DFT results

r2SCAN gives TiAuSn (F-43m, No. 216) a unit cell volume (Z = 4) of 255.6 Å³. r²SCAN+D4 predicts that KH (Fm-3m, No. 225) has a unit cell volume (Z = 4) of 178.1 Å³ and a volume per atom of 22.26 Å³. PET-MAD-S 1.6 (machine-learned potential) gives InAl3P2As2 (Cmm2, No. 35) a unit cell volume of 366.9 Å³, a number of formula units Z of 2 and a volume per atom of 22.93 Å³. HSE06+D3(BJ) predicts that Zr2NbMoS8 (Imm2) has a unit cell volume of 462.2 Å³ and a number of atoms in the cell of 24. PBE+D3(BJ) gives wurtzite ZnTe (P63mc) a unit cell volume (Z = 2) of 114.1 Å³ and a volume per atom of 28.52 Å³. r2SCAN gives BiTeI (P3m1, No. 156) a unit cell volume of 121.7 Å³, a number of atoms in the cell of 3 and a volume per atom of 40.57 Å³. r²SCAN+rVV10 predicts that Sn2RuSe6 (Pm, No. 6) has a unit cell volume (Z = 8) of 1675 Å³ and a volume per atom of 23.26 Å³. r²SCAN+rVV10 predicts that AlIrSe3 (R-3, No. 148) has a unit cell volume (hexagonal axes, Z = 6) of 593.7 Å³. r²SCAN+U+rVV10 predicts that TlPbMn2SeBr5 (P21/m) has a unit cell volume of 553.2 Å³, a number of formula units Z of 2 and a volume per atom of 27.66 Å³. r2SCAN predicts that Tl2CeOs3O12 (R-3m) has a unit cell volume (hexagonal axes, Z = 3) of 843.5 Å³. PBE gives Cs2Ba2Cr3F12 (C2/m) a unit cell volume of 688.9 Å³ and a number of atoms in the cell of 38. HISS gives Co6Zn3Si2Ge (Cmmm, No. 65) a unit cell volume (24 atoms) of 258.2 Å³ and a volume per atom of 10.76 Å³. vdW-DF2 predicts that hexagonal CrH (P63/mmc) has a unit cell volume of 28.48 Å³ and a number of formula units Z of 2. r2SCAN gives Ba4Lu3HO7I2 (Cmcm, No. 63) a unit cell volume of 1423 Å³ and a number of atoms in the cell of 68. PBE gives Nb3VC3Si (P3m1) a unit cell volume (16 atoms) of 192.7 Å³. r2SCAN gives SrRu2GeAs (I4mm, No. 107) a unit cell volume of 192.2 Å³, a number of formula units Z of 2 and a volume per atom of 19.22 Å³.